crystal	symmetry	case	theory	formation energy per atom [eV/atom]	measured
triclinic GeMoO5	P-1, no. 2	-	r2SCAN+rVV10	-1.98	-
Ca5Ta4O15	P-3c1	-	r2SCAN meta-GGA	-3.27	-
kosmochlor (NaCrSi2O6)	-	-	r2SCANh	-2.82	-
orthorhombic Ti3SnN	Cmcm, no. 63	-	r2SCAN meta-GGA	-1.08	-
Heusler Fe2TiGa	-	-	r2SCAN meta-GGA	-0.19	-
rhombohedral Y4RuCu2Zn	R-3m, no. 166	-	r2SCAN meta-GGA	-0.31	-
tetragonal Ca2HBr2F	P-4m2, no. 115	-	r2SCAN+rVV10	-2.44	-
IrPtSn4	P4/mmm	-	r2SCAN meta-GGA	-0.39	-
C8H3Cl2FN2	P21/c	-	r2SCAN+rVV10	-0.15	-
Ca2PdPt3	R-3m	-	PET-OMat-S (machine-learned potential)	-0.90	-
SrPd4In6	I-42m	-	r2SCAN meta-GGA	-0.58	-
orthorhombic VWB4	Pmmm, no. 47	1/1 superlattice	RPA@r2SCAN	-0.39	-
cubic CaTiO3	Pm-3m	-	LAK	-3.38	CaTiO3 (β): formation enthalpy -1660.6 kJ/mol, or -3.4423 eV/atom (298 K)
orthorhombic BaAg2AuZn	Imm2, no. 44	-	r2SCAN meta-GGA	-0.31	-
Cd3SnSi2O8	C2/m	-	HSE06 hybrid DFT	-1.78	-
cubic K4NaMn3Br12	Im-3m, no. 229	-	r2SCAN+U+rVV10	-1.50	-